Calculated properties

Calculations on a P-for-O substitution in α-aluminium oxide in #167 (under the most favorable growth conditions for the defect) with r2SCAN with HSE06 band edges (remark: further charges may be stable) yield a charge-state +2 formation energy (E_F at the VB maximum) of 0.31 eV, a charge-state +1 formation energy (E_F at the VB maximum) of 3.08 eV, a charge-state 0 formation energy (E_F at the VB maximum) of 6.64 eV and a charge-state -1 formation energy (E_F at the VB maximum) of 11.25 eV.
With r2SCAN with HSE06 band edges, we obtain for the Ge self-interstitial in barium germanate in #19 (under the most favorable growth conditions for the defect) a charge-state -2 formation energy (E_F at the VB maximum) of 12.39 eV.
Calculations on a Si-for-N substitution in hafnium(IV) nitride in #12 (Wyckoff 4i, x = 0.15, y = 0, z = 0.34, growth conditions giving the defect its lowest formation energy) with r2SCAN with HSE06 band edges (remark: further charges may be stable) yield a charge-state +3 formation energy (E_F at the VB maximum) of -1.26 eV, a charge-state +2 formation energy (E_F at the VB maximum) of 0.53 eV, a charge-state +1 formation energy (E_F at the VB maximum) of 2.32 eV and a charge-state 0 formation energy (E_F at the VB maximum) of 4.20 eV.
Calculations on K on Ba's site in BaTi4O9 in Pmmn (in the growth that favours it most) with r2SCAN with HSE06 band edges yield a charge-state -1 formation energy (E_F at the VB maximum) of 2.33 eV.
Calculations on Mg vacancy in BaMg2P2 in P-3m1 (in the growth that favours it most) with r2SCAN+rVV10 with HSE06 band edges yield a charge-state -1 formation energy (E_F at the VB maximum) of 3.25 eV and a charge-state -2 formation energy (E_F at the VB maximum) of 4.02 eV.
Calculations on an As-for-Si substitution in silicon diselenide in #140 (under the most favorable growth conditions for the defect) with r2SCAN+rVV10 with HSE06 band edges yield a charge-state +1 formation energy (E_F at the VB maximum) of 0.54 eV, a charge-state 0 formation energy (E_F at the VB maximum) of 1.06 eV and a charge-state -1 formation energy (E_F at the VB maximum) of 2.44 eV.
Calculations on an As-for-Ge substitution in germanium(IV) sulfide in #122 (under the most favorable growth conditions for the defect) with r2SCAN with HSE06 band edges yield a charge-state +1 formation energy (E_F at the VB maximum) of -0.65 eV, a charge-state 0 formation energy (E_F at the VB maximum) of 1.17 eV and a charge-state -1 formation energy (E_F at the VB maximum) of 3.15 eV.
Calculations on a N vacancy in GaCdON in #29 (in equilibrium with the host's decomposition products) with r2SCAN with HSE06 band edges (remark: further charges may be stable) yield a charge-state +3 formation energy (E_F at the VB maximum) of -0.90 eV, a charge-state +2 formation energy (E_F at the VB maximum) of -0.17 eV and a charge-state +1 formation energy (E_F at the VB maximum) of 0.42 eV.
Calculations on N on Te's site in Rb5LiO2Te in P4/mmm (in the growth that favours it most) with r2SCAN+rVV10 with HSE06 band edges (remark: further charges may be stable) yield a charge-state +1 formation energy (E_F at the VB maximum) of 2.15 eV and a charge-state 0 formation energy (E_F at the VB maximum) of 3.03 eV.
With r2SCAN with HSE06 band edges, we obtain for a Eu-for-Sr substitution in SrLi2GeS4 in #121 (under the most favorable growth conditions for the defect) a charge-state +2 formation energy (E_F at the VB maximum) of -0.01 eV, a charge-state +1 formation energy (E_F at the VB maximum) of -0.79 eV and a charge-state 0 formation energy (E_F at the VB maximum) of -0.03 eV.
With r2SCAN+rVV10 with HSE06 band edges, we obtain for a Mg vacancy in CdMg3Te4 in #215 (under the most favorable growth conditions for the defect) (remark: further charges may be stable) a charge-state +3 formation energy (E_F at the VB maximum) of 1.37 eV, a charge-state +2 formation energy (E_F at the VB maximum) of 1.35 eV, a charge-state 0 formation energy (E_F at the VB maximum) of 2.40 eV, a charge-state -1 formation energy (E_F at the VB maximum) of 2.90 eV and a charge-state -2 formation energy (E_F at the VB maximum) of 4.25 eV.
Calculations on a Ba vacancy in yavapaiite-type BaGeP2O8 in #12 (under the most favorable growth conditions for the defect) with r2SCAN with HSE06 band edges yield a charge-state -1 formation energy (E_F at the VB maximum) of 5.01 eV and a charge-state -2 formation energy (E_F at the VB maximum) of 6.88 eV.
Calculations on Sc on Zn's site in rutile ZnF2 in P42/mnm (in the growth that favours it most) with r2SCAN with HSE06 band edges (remark: further charges may be stable) yield a charge-state +1 formation energy (E_F at the VB maximum) of -4.28 eV and a charge-state 0 formation energy (E_F at the VB maximum) of 1.01 eV.
Calculations on a Sn-for-In substitution in AlIn7As8 in #216 (4a position (0, 0, 0), optimal growth conditions for forming this defect) with r2SCAN+rVV10 with HSE06 band edges (remark: further charges may be stable) yield a charge-state +1 formation energy (E_F at the VB maximum) of -0.60 eV and a charge-state 0 formation energy (E_F at the VB maximum) of 0.09 eV.
Calculations on a Sr-on-In antisite in double perovskite TaInSr2O6 (under the most favorable growth conditions for the defect) with r2SCAN with HSE06 band edges (remark: further charges may be stable) yield a charge-state +1 formation energy (E_F at the VB maximum) of 1.84 eV, a charge-state 0 formation energy (E_F at the VB maximum) of 1.92 eV and a charge-state -1 formation energy (E_F at the VB maximum) of 3.05 eV.
With r2SCAN with HSE06 band edges, we obtain for a Dy-for-Bi substitution in Bi2O6Se in #68 (in equilibrium with the host's decomposition products) (remark: further charges may be stable) a charge-state 0 formation energy (E_F at the VB maximum) of 0.20 eV.
Calculations on a N-for-S substitution in 1T-hafnium disulphide (under the most favorable growth conditions for the defect) with r2SCAN+rVV10 with HSE06 band edges yield a charge-state +1 formation energy (E_F at the VB maximum) of 2.32 eV.
With r2SCAN with HSE06 band edges, we obtain for the H interstitial in iridium trifluoride in #167 (under the most favorable growth conditions for the defect) a charge-state +1 formation energy (E_F at the VB maximum) of 1.31 eV and a charge-state -1 formation energy (E_F at the VB maximum) of 4.36 eV.
Calculations on a Sn-for-Sb substitution in potassium cesium antimonide in #225 (under the most favorable growth conditions for the defect) with r2SCAN+rVV10 with HSE06 band edges yield a charge-state +1 formation energy (E_F at the VB maximum) of 0.01 eV, a charge-state 0 formation energy (E_F at the VB maximum) of 0.42 eV and a charge-state -1 formation energy (E_F at the VB maximum) of 1.56 eV.
Calculations on a Zn-on-Cd antisite in Zn2CdTe3 in #9 (under the most favorable growth conditions for the defect) with r2SCAN+rVV10 with HSE06 band edges yield a charge-state 0 formation energy (E_F at the VB maximum) of 0.03 eV.
With r2SCAN+rVV10 with HSE06 band edges, we obtain for a Br-for-Se substitution in 3R-molybdenum diselenide (3a position (0, 0, 0.42), optimal growth conditions for forming this defect) a charge-state +1 formation energy (E_F at the VB maximum) of 0.41 eV and a charge-state 0 formation energy (E_F at the VB maximum) of 1.60 eV.
With r2SCAN+rVV10 with HSE06 band edges, we obtain for interstitial Te in BaTe in P63/mmc (in the growth that favours it most) a charge-state +2 formation energy (E_F at the VB maximum) of 0.79 eV, a charge-state +1 formation energy (E_F at the VB maximum) of 0.40 eV, a charge-state 0 formation energy (E_F at the VB maximum) of 0.38 eV and a charge-state -2 formation energy (E_F at the VB maximum) of 5.29 eV.
With r2SCAN with HSE06 band edges, we obtain for a Ho-for-Ca substitution in Ca2GeSiN4 in #82 (2a site at x = 0, y = 0, z = 0, in equilibrium with the competing phases the host would decompose into) (remark: further charges may be stable) a charge-state +1 formation energy (E_F at the VB maximum) of -1.43 eV, a charge-state -1 formation energy (E_F at the VB maximum) of 6.04 eV, a charge-state -2 formation energy (E_F at the VB maximum) of 10.81 eV and a charge-state -3 formation energy (E_F at the VB maximum) of 14.61 eV.
Calculations on a P-on-Zn antisite in ZnSr2P2 in #36 (under the most favorable growth conditions for the defect) with r2SCAN+rVV10 with HSE06 band edges (remark: further charges may be stable) yield a charge-state -3 formation energy (E_F at the VB maximum) of 5.23 eV.
With r2SCAN with HSE06 band edges, we obtain for the H interstitial in MgAs4 in #92 (under the most favorable growth conditions for the defect) a charge-state +1 formation energy (E_F at the VB maximum) of 0.82 eV, a charge-state 0 formation energy (E_F at the VB maximum) of 2.18 eV and a charge-state -1 formation energy (E_F at the VB maximum) of 2.98 eV.
Calculations on Se vacancy in YSiSe3 in P21/c (site 4e at 0.28 0.69 0.93, in the growth that favours it most) with r2SCAN with HSE06 band edges (remark: further charges may be stable) yield a charge-state +2 formation energy (E_F at the VB maximum) of 0.20 eV, a charge-state +1 formation energy (E_F at the VB maximum) of 0.92 eV, a charge-state 0 formation energy (E_F at the VB maximum) of 1.61 eV, a charge-state -1 formation energy (E_F at the VB maximum) of 3.99 eV, a charge-state -2 formation energy (E_F at the VB maximum) of 6.09 eV and a charge-state -3 formation energy (E_F at the VB maximum) of 8.55 eV.
With r2SCAN with HSE06 band edges, we obtain for a Sn-for-Bi substitution in V3BiSr2O11 in #2 (under the most favorable growth conditions for the defect) (remark: further charges may be stable) a charge-state +1 formation energy (E_F at the VB maximum) of -2.06 eV.
Calculations on a Tm-for-Mg substitution in TiMg6O8 in #225 (under the most favorable growth conditions for the defect) with r2SCAN with HSE06 band edges (remark: further charges may be stable) yield a charge-state +1 formation energy (E_F at the VB maximum) of -2.81 eV and a charge-state 0 formation energy (E_F at the VB maximum) of 1.79 eV.
Calculations on a Mg-on-Ca antisite in Mg3CaGeN4 in #8 (in equilibrium with the host's decomposition products) with r2SCAN with HSE06 band edges yield a charge-state 0 formation energy (E_F at the VB maximum) of 1.15 eV.
Calculations on Ge on Se's site in In2GeSe in I-42d (in the growth that favours it most) with r2SCAN+rVV10 with HSE06 band edges yield a charge-state 0 formation energy (E_F at the VB maximum) of 1.48 eV and a charge-state -1 formation energy (E_F at the VB maximum) of 1.77 eV.
Calculations on the S self-interstitial in Cd4Te3S in #25 (under the most favorable growth conditions for the defect) with r2SCAN+rVV10 with HSE06 band edges yield a charge-state +1 formation energy (E_F at the VB maximum) of 1.44 eV, a charge-state 0 formation energy (E_F at the VB maximum) of 1.42 eV, a charge-state -1 formation energy (E_F at the VB maximum) of 3.44 eV and a charge-state -2 formation energy (E_F at the VB maximum) of 4.59 eV.
Calculations on Bi on Pt's site in Bi2Pt2O7 in Fd-3m (in equilibrium with the phases into which the crystal would decompose) with r2SCAN with HSE06 band edges yield a charge-state -1 formation energy (E_F at the VB maximum) of 2.14 eV.